Within r2SCAN+SOC, KSr2ScCl8 (space group P2/m) is found to have a spin-orbit-induced spin splitting in the valence band of 0.00 meV, a valence-band spin-splitting constant of 0.00 eV Å, an energy separation of the spin-split conduction bands of 0.00 meV and a CB spin-splitting coefficient α of 0.00 eV Å.
LaAsSe3 (space group Pnma, #62) was studied in r2SCAN+SOC, where its spin-orbit-induced spin splitting in the valence band equals 0.00 meV, its valence-band spin-splitting constant equals 0.00 eV Å, its energy separation of the spin-split conduction bands equals 0.00 meV and its CB spin-splitting coefficient α equals 0.00 eV Å.
C8H9IO2 (space group Cmc21, #36) was studied in r2SCAN+SOC, where its spin-orbit-induced spin splitting in the valence band equals 14 meV, its valence-band spin-splitting constant equals 0.17 eV Å, its energy separation of the spin-split conduction bands equals 0.00 meV and its CB spin-splitting coefficient α equals 0.06 eV Å.
Within r2SCAN+SOC, KHfPS5 (space group C2/m) is found to have a spin-orbit-induced spin splitting in the valence band of 0.00 meV, a valence-band spin-splitting constant of 0.00 eV Å, an energy separation of the spin-split conduction bands of 0.00 meV and a CB spin-splitting coefficient α of 0.00 eV Å.
MgNb2O6 (space group C2/m) was studied in r2SCAN+SOC, where its spin-orbit-induced spin splitting in the valence band equals 0.00 meV, its valence-band spin-splitting constant equals 0.00 eV Å, its energy separation of the spin-split conduction bands equals 0.00 meV and its CB spin-splitting coefficient α equals 0.00 eV Å.
LiRhSe2 (space group P-3m1, #164) was studied in r2SCAN+SOC, where its spin-orbit-induced spin splitting in the valence band equals 0.00 meV, its valence-band spin-splitting constant equals 0.00 eV Å, its energy separation of the spin-split conduction bands equals 0.00 meV and its CB spin-splitting coefficient α equals 0.00 eV Å.
RaAl2Se4 (space group I422, #97) was studied in r2SCAN+SOC, where its spin-orbit-induced spin splitting in the valence band equals 8 meV, its valence-band spin-splitting constant equals 0.18 eV Å and its energy separation of the spin-split conduction bands equals 0.00 meV.
Within r2SCAN+SOC, FrK2Ag3P2 (space group R-3m, #166) is found to have a spin-orbit-induced spin splitting in the valence band of 0.00 meV, a valence-band spin-splitting constant of 0.00 eV Å, an energy separation of the spin-split conduction bands of 0.00 meV and a CB spin-splitting coefficient α of 0.00 eV Å.
K6InTe4Cl (space group P63mc, #186) was studied in r2SCAN+SOC, where its spin-orbit-induced spin splitting in the valence band equals 10 meV, its valence-band spin-splitting constant equals 0.20 eV Å and its energy separation of the spin-split conduction bands equals 0.00 meV.
Na6Sn2S7 (space group C2/c, #15) was studied in r2SCAN+SOC, where its spin-orbit-induced spin splitting in the valence band equals 0.00 meV, its valence-band spin-splitting constant equals 0.00 eV Å, its energy separation of the spin-split conduction bands equals 0.00 meV and its CB spin-splitting coefficient α equals 0.00 eV Å.
Within r2SCAN+SOC, Rb2HgCl4 (space group P21/m, #11) is found to have a spin-orbit-induced spin splitting in the valence band of 0.00 meV, a valence-band spin-splitting constant of 0.00 eV Å, an energy separation of the spin-split conduction bands of 0.00 meV and a CB spin-splitting coefficient α of 0.00 eV Å.
Within r2SCAN+SOC, C5H5Br2N3 (space group Pbcn, #60) is found to have a spin-orbit-induced spin splitting in the valence band of 0.00 meV, a valence-band spin-splitting constant of 0.00 eV Å, an energy separation of the spin-split conduction bands of 0.00 meV and a CB spin-splitting coefficient α of 0.00 eV Å.